crystal	symmetry	functional	remark	result
BaVNiAs₂	P4/nmm, #129	DFT (PBE)	-	net moment per formula unit 0.00 μB
LuCuGa₃	Cccm, #66	r2SCAN meta-GGA	-	net moment per formula unit 0.00 μB
Fe₅Zn	Cmmm, #65	r2SCAN meta-GGA	-	net moment 12.96 μB/formula unit
BaCaTc₂O₆	P-62c, #190	r2SCAN meta-GGA	-	net magnetic moment 0.00 μB per formula unit
Sr3WO6	Fm-3m	r2SCAN meta-GGA	-	total spin moment 0.00 μB/formula unit
GdIn₃	Pm-3m, #221	rVV10	in its own antiferromagnetic order	magnetic moment 0.00 μB/formula unit
MgPd₆BBi	P4/nmm, #129	r2SCAN meta-GGA	-	total spin moment 0.00 μB/formula unit
LaYTi₂S₆	P2₁/m, #11	r2SCAN meta-GGA	-	magnetic moment per formula unit 0.00 μB